La3Zn2Si2 in C2/m
functional: r2SCAN
unscreened free-electron (Drude) plasma energy: 3.02 eV
smallest eigenvalue of the unscreened plasma frequency tensor: 2.67 eV
lowest-energy plasmon: 12.86 eV
solar absorptivity of the opaque material: 47 %
luminous transmittance T$_{lum}$ for a 10 nm thin film: 25 %
spectral width of the hyperbolic regime: 0.00 eV

C$_{29}$H$_{29}$NO$_{8}$S$_{2}$ in P1
functional: r2SCAN+rVV10 shifted to the HSE06 gap
RI at 589 nm (almost normal to the bc plane): 1.64
RI at 589 nm (vibration direction 40° from b): 1.74
n(589 nm) at 33° from c: 1.81

Ba$_{3}$NF$_{3}$ in P2$_{1}$/m
functional: r2SCAN
high-frequency relative permittivity: 3.61
ionic dielectric constant: 24.0
refractive index (RI): 1.90
birefringence Δn: 0.152
sub-bandgap reflectance: 0.096
electronic contribution to the polarizability: 17.7 Å³ per formula unit

KAg$_{5}$S$_{3}$ in P$\bar{6}$2c, missing silver atom (v$_\text{Ag}$), Wyckoff position 6g (0.47, 0, 0)
functional: r2SCAN with HSE06 band edges
charge-state transition level (+/0) referenced to the VBM: 0.12 eV
charge-state transition level (+/0) under the CBM: 1.09 eV
charge-state transition level (0/-) referenced to the VBM: 0.14 eV
charge-state transition level (0/-) under the CBM: 1.06 eV

Ta$_{2}$CrMn$_{2}$Fe in C2/m
functional: r2SCAN
remark: doubtful
lowest zone-center optical phonon frequency (negative if imaginary): 140.2 cm⁻¹

Sc$_{2}$Sb in I4/mmm
functional: r2SCAN
density of states at the Fermi energy: 0.87 per eV per atom

Sr$_{3}$Ca$_{12}$Mg in P4/mmm
functional: r2SCAN
mean atoms-in-molecules (AIM) basin volume for Sr: 32.4 Å³
mean atoms-in-molecules (AIM) basin volume for Ca: 44.1 Å³
mean atoms-in-molecules (AIM) basin volume for Mg: 75.2 Å³

Y$_{2}$Cu$_{2}$O$_{2}$SeS in P4mm
functional: r2SCAN
rms thermal displacement of Se atoms parallel to c at 298 K: 0.090 Å
r.m.s. amplitude of thermal vibration of Se transverse to the c-axis at T = 298 K: 0.095 Å
rms thermal displacement of S atoms parallel to c at 298 K: 0.090 Å
r.m.s. amplitude of thermal vibration of S transverse to the c-axis at T = 298 K: 0.100 Å

ordered CaAuIn$_{1.5}$Ga$_{0.5}$ in Cm
functional: r2SCAN
reflectance (λ = 450 nm): 62 %
reflectance (λ = 550 nm): 56 %
reflectance (λ = 633 nm): 57 %
reflectance (λ = 650 nm): 57 %

SrCaZnP$_{2}$ in Cmc2$_{1}$, missing strontium atom (v$_\text{Sr}$)
functional: r2SCAN with HSE06 band edges
charge-state transition level (0/2-) referenced to the VBM: 0.20 eV
charge-state transition level (0/2-) under the CBM: 0.81 eV

GeC$_{2}$N$_{2}$S$_{2}$ in P$\bar{1}$, constrained to the SnC$_{2}$N$_{2}$S$_{2}$ lattice
functional: r2SCAN+rVV10
remark: without LO-TO splitting
highest optical phonon frequency at Γ: 2139 cm⁻¹

Ca$_{2}$Co$_{2}$As$_{2}$N in C2/m
functional: r2SCAN
magnitude of the Co quadrupole coupling constant: 39.2 MHz
maximum cobalt nuclear quadrupole resonance (NQR) frequency: 7.55 MHz
main component V$_{zz}$ of the EFG tensor at As: 6.08 ×10²¹ V/m²
EFG asymmetry (As): 0.82
magnitude of the As quadrupole coupling constant: 45.7 MHz
maximum arsenic nuclear quadrupole resonance (NQR) frequency: 25.3 MHz